DFT results

Formula	Symmetry	Functional	Result
CuAl2-type Ta2Ni	I4/mcm	r2SCAN	r2SCAN electron-phonon resistivity at 300 K in the lowest-resistivity direction 30.17 μΩ-cm; r2SCAN electrical resistivity anisotropy ratio (max/min) 1.57; r2SCAN electron-phonon resistivity at 77 K in the Ziman approximation 6.84 μΩ-cm; phonon-limited temperature coefficient of resistivity α (r2SCAN, 300 K) 0.357 % per K; Drude momentum relaxation time at T = 300 K calculated with r²SCAN 7.7 fs; ħω_p (r²SCAN) 3.99 eV
Sr3Al2Si2	Immm	r2SCAN	r2SCAN electron-phonon resistivity at 300 K in the lowest-resistivity direction 32.12 μΩ-cm